Calculated properties

Q: What does HSE give for a (010) slab of CaMg5Sn6 intermetallic (~14 Å slab cut parallel to {110} of the tetragonal parent structure, with Ag occupying the outermost Mg sites) (remark: doubtful)?
A: The density of electronic states g(E) within roughly 0.2 eV on either side of the Fermi level is 0.309 states/eV per atom.

Task: estimate the SevenNet-0 (machine-learned potential) result for SiO2 (C2/m).
Answer: formation energy -2.59 eV/atom
Experimentally, SiO2 (α-quartz) has a formation enthalpy of -910.7 kJ/mol, or -3.146 eV/atom (298 K, assessed for consistency with phase equilibria).

Task: estimate the the free ion's multiplets result for Pr2HfAs2F4 (P-3m1).
Answer: free-ion μ_eff of the f ion at 300 K 3.6 Bohr magnetons

Task: estimate the r²SCAN+rVV10 result for lutetium indium gallium nitride (LuIn3GaN5) (R3m).
Answer: directionally averaged hole effective mass (harmonic mean) 0.525 m_0

Q: What does r²SCAN and r²SCAN+rVV10 give for BaCa2SbAs (P4mm)?
A: The low-frequency dielectric constant is 12.6.

Task: estimate the r²SCAN result for CoRh3 intermetallic (Imm2).
Answer: plasma energy ħω_p 5.67 eV, rms Fermi velocity ⟨v_F²⟩^(1/2) 3.95 ×10⁵ m/s, resistivity–mean free path product (ρλ) 6.63 ×10⁻¹⁶ Ω m², smallest intraband plasma frequency 5.00 eV, max. plasma freq. 6.43 eV and ρλ product along the best axis 5.48 ×10⁻¹⁶ Ω m²

Q: What does GGA-PBEsol give for tungsten tin oxide (WSnO4) (Pnna) ((100)-plane biaxial strain: +2.25%)?
A: The energy difference ΔE with respect to the unstrained lattice is 7.239 meV/atom and the mean in-plane normal stress in the tension-positive convention is 3.627 GPa.

Task: estimate the GGA-PBEsol result for MgZn2C3N6 (C2/m) (remark: doubtful: it relaxed to a cell whose proportions differ from the given one's by over 8%).
Answer: cell volume per atom 10.6 A^3/atom